DFT results

Nb3TiC2Sn2 in P3m1 | DFT-HSE06 | density of states within about 0.2 eV of the Fermi level: 0.352 states/eV per atom
Sr2AgGa in R3m | DFT-PBEsol | density of states within about 0.2 eV of the Fermi level: 0.767 states/eV per atom | mean Fermi velocity: 3.509 10⁵ m/s
BaAgZn2 in R3m | DFT-PBEsol | density of states within about 0.2 eV of the Fermi level: 0.583 states/eV per atom | mean Fermi velocity: 5.396 10⁵ m/s | shear modulus (Hill average): 15.34 GPa | Young's modulus (Hill average): 41.08 GPa | elastic constant C11: 88.35 GPa | elastic constant C12: 35.00 GPa
Hg2Cd2S3Te in P4mm | TPSS | density of states within about 0.2 eV of the Fermi level: 0.173 states/eV per atom
ZrMoS4 in Pm, +3% biaxial strain in the (001) plane | TASK | density of states within about 0.2 eV of the Fermi level: 0.522 states/eV per atom
MoSiC2 in R3m | DFT-PBEsol | density of states within about 0.2 eV of the Fermi level: 0.400 states/eV per atom | mean Fermi velocity: 3.154 10⁵ m/s | shear modulus (Hill average): 99.16 GPa | Young's modulus (Hill average): 259.1 GPa | elastic constant C11: 389.5 GPa | elastic constant C12: 155.4 GPa
CuAg3 in P-6m2 | MS-PBEl | density of states within about 0.2 eV of the Fermi level: 0.294 states/eV per atom
TiAg2 in P4/nmm | DFT-PBEsol | density of states within about 0.2 eV of the Fermi level: 0.535 states/eV per atom
Ba2CoAgC in P4/mmm, at 3 GPa | HSE12s+SOC (remark: doubtful: the cells may be in different spin or electronic states, so their differences needn't come from the stated change) | density of states within about 0.2 eV of the Fermi level: 0.524 states/eV per atom
CaPtGaAl2 in I4mm | WC | density of states within about 0.2 eV of the Fermi level: 0.409 states/eV per atom
cubic perovskite BaMoO3 in Pm-3m, +1% uniaxial strain along [001] | LDA (VWN) | density of states within about 0.2 eV of the Fermi level: 0.381 states/eV per atom
Ba2SrIn(110) in I-4, 10.0 Å film | DFT-HSE06 | density of states within about 0.2 eV of the Fermi level: 0.984 states/eV per atom
Zr2S2SeTe in P3m1 | r²SCAN+D3(BJ) | density of states within about 0.2 eV of the Fermi level: 0.224 states/eV per atom
SrMg2AuGa in I4mm | DFT-r2SCAN | density of states within about 0.2 eV of the Fermi level: 0.611 states/eV per atom | Drude plasma energy (mean over directions): 5.487 eV | Drude plasma energy (in the basal plane): 5.254 eV | Drude plasma energy (along c): 5.925 eV | resistivity times mean free path, ρλ (mean over directions): 11.76 10⁻¹⁶ Ω m² | resistivity times mean free path, ρλ (in the basal plane): 11.41 10⁻¹⁶ Ω m²
Co2HfSi2 in I4/mmm | BLYP | density of states within about 0.2 eV of the Fermi level: 0.579 states/eV per atom
NbRu2Li in Fm-3m, on the lattice of NbRu2Zn | HSE12 | density of states within about 0.2 eV of the Fermi level: 0.483 states/eV per atom | mean Fermi velocity: 6.319 10⁵ m/s
PtSeTe in P-3m1, -2.25% uniaxial strain along [1-100] | DFT-PBEsol | density of states within about 0.2 eV of the Fermi level: 0.410 states/eV per atom
Li7Au2 in P-31m | MS2 | density of states within about 0.2 eV of the Fermi level: 0.331 states/eV per atom
WN (tungsten mononitride) in P63mc | optB86b-vdW | density of states within about 0.2 eV of the Fermi level: 0.701 states/eV per atom | mean Fermi velocity: 3.880 10⁵ m/s | energy relative to the Cm structure: 297.8 meV/atom
In4SSeTe4 in Pm | DFT (LDA) | density of states within about 0.2 eV of the Fermi level: 0.304 states/eV per atom
Ba2Pt2Pd2Sb3 in I-4m2 | DFT-HSE06 | density of states within about 0.2 eV of the Fermi level: 0.342 states/eV per atom
Nb5V2 in I4/mmm, -3.6% biaxial strain in the (001) plane, other dimensions held | DFT-r2SCAN (remark: doubtful: the average over energy may be far from the value at the Fermi level itself, and can even change the other way) | density of states within about 0.2 eV of the Fermi level: 1.343 states/eV per atom
BaRu2Sn2 in I4/mmm | DFT-HSE06 | density of states within about 0.2 eV of the Fermi level: 0.147 states/eV per atom
RuCo3Ni2 in Amm2 | DFT-r2SCAN | density of states within about 0.2 eV of the Fermi level: 0.874 states/eV per atom | spin polarisation near the Fermi level: -43.16 % | shear modulus (Hill average): 98.84 GPa | Young's modulus (Hill average): 259.0 GPa | largest spin moment on one atom: 2.036 μB | Poisson's ratio (Hill average): 0.310